Computed values

According to DFT-PBE, Ga3Al2N2As3 (space group R3m) has a unit-cell volume (hexagonal axes) of 550.5 Å³ and a number of atoms in the cell of 30.

According to DFT-PBEsol, SnGe2C3 (space group Imm2) has a conventional cell volume of 157.6 Å³, a number of formula units Z of 2 and a volume per atom of 13.13 Å³.

At the DFT-r2SCAN level, Ba8Y3Pt4O18 (space group Pm-3m) shows a volume of the unit cell (33 atoms) of 591.0 Å³.

According to PBE+D3(BJ), CsRbI2 (space group P4/mmm) has a volume of the unit cell of 182.2 Å³ and a number of formula units Z of 1.

According to r²SCAN+rVV10, K5AtCl4 (space group R-3m) has a unit cell volume (hexagonal axes, Z = 3) of 993.9 Å³.

According to DFT-r2SCAN, Li (lithium) (space group Fm-3m) has a unit cell volume (4 atoms) of 83.82 Å³.

According to DFT (LDA), InNF (space group C2/m) has a unit-cell volume of 216.8 Å³ and a number of formula units Z of 4.

At the Stillinger-Weber (force field) level, Zn2SeTe (space group R3m) shows a unit cell volume (hexagonal axes) of 307.7 Å³ and a number of formula units Z of 3.

At the PET-OMAD-S (machine-learned potential) level, VMo4Si10 (space group I4/mmm) shows a unit cell volume of 393.8 Å³ and a number of formula units Z of 2.

At the DFT-r2SCAN level, Zn2SnSiAs3P (space group P1) shows a unit cell volume of 181.1 Å³, a number of formula units Z of 1 and a volume per atom of 22.63 Å³.

At the DFT-r2SCAN level, AuInHfO5 (space group C2/c) shows a unit cell volume of 900.5 Å³, a number of formula units Z of 8 and a volume per atom of 14.07 Å³.

According to DFT-r2SCAN, Hf3NbO8 (space group P-4m2) has a volume of the conventional unit cell of 130.1 Å³ and a number of formula units Z of 1.

At the DFT-r2SCAN level, In2AsSb (space group Pmn2_1) shows a unit-cell volume of 254.1 Å³ and a number of formula units Z of 2.

According to DFT-r2SCAN, SrV2SiO8 (space group P-3) has a unit cell volume (Z = 1) of 157.3 Å³.

According to DFT-PBEsol, Sr2Ti2P2OF2 (space group I4/mmm) has a unit cell volume of 297.8 Å³, a number of atoms in the cell of 18 and a volume per atom of 16.54 Å³.

At the r²SCAN+D3(BJ) level, CdSnO2 (space group Imma) shows a volume of the unit cell of 267.9 Å³, a number of formula units Z of 4 and a volume per atom of 16.75 Å³.

At the r²SCAN+rVV10 level, CaAl2Se4 (space group Cccm) shows a volume of the unit cell (28 atoms) of 697.5 Å³ and a volume per atom of 24.91 Å³.

According to DFT-r2SCAN, VPt2Ni (space group F222) has a unit cell volume (Z = 4) of 215.4 Å³ and a volume per atom of 13.47 Å³.

At the r²SCAN+rVV10 level, Li3AuS2 (space group Ibam) shows a conventional cell volume of 403.7 Å³, a number of formula units Z of 4 and a volume per atom of 16.82 Å³.

According to PET-OMat-S (machine-learned potential), CsTcF6 (space group R-3m) has a unit cell volume (hexagonal axes) of 484.3 Å³, a number of atoms in the cell of 24 and a volume per atom of 20.18 Å³.

According to DFT-r2SCAN, CaCdCu4O6 (space group Pmm2) has a volume of the conventional unit cell (12 atoms) of 143.8 Å³.

According to optB88-vdW, ZrMoC (space group I4_1md) has a unit cell volume of 178.0 Å³ and a number of atoms in the cell of 12.

According to MEAM (force field), CoPt3 (space group I4/mmm) has a unit cell volume of 114.7 Å³ and a number of formula units Z of 2.

According to DFT-PBEsol, half-Heusler TiPtGe (space group F-43m) has a conventional cell volume (12 atoms) of 207.8 Å³.

At the HSE06+D3 level, ZrGeTe3 (space group Pnma) shows a volume of the unit cell (20 atoms) of 593.8 Å³.

At the DFT-PBEsol level, MoNiAl2 (space group P4mm) shows a volume of the unit cell (4 atoms) of 55.59 Å³ and a volume per atom of 13.90 Å³.

At the rVV10 level, Bi4Te4I3Cl (space group Cm) shows a conventional cell volume of 914.2 Å³, a number of atoms in the cell of 24 and a volume per atom of 38.09 Å³.

At the BLYP level, HfSi5C6 (space group R3) shows a volume of the conventional unit cell (hexagonal axes) of 418.7 Å³, a number of formula units Z of 3 and a volume per atom of 11.63 Å³.

At the PBE+D3(BJ) level, Sn4S7Se (space group P3m1) shows a unit cell volume (12 atoms) of 274.5 Å³.

According to B3LYP, La3S4 (space group I-43d) has a cell volume V of 698.9 Å³ and a number of atoms in the cell of 28.

According to revPBE0, CdB2TiO6 (space group R-3) has a unit cell volume (hexagonal axes, Z = 3) of 308.5 Å³.

According to r²SCAN+rVV10, NaSc3Se4 (space group P63/mmc) has a unit cell volume of 343.5 Å³ and a number of formula units Z of 2.